intermetallic Co3Pt (I4/mmm), u: 3.4, double counting: fixed, bands: r2scan, kelvin: 600 / r2SCAN+DMFT at 600 K with U = 3.4 eV and a fixed double counting (remark: with mostly assumed scattering) / paramagnet's electronic thermal conductivity at 600 K by DMFT 66.2 W/(m K)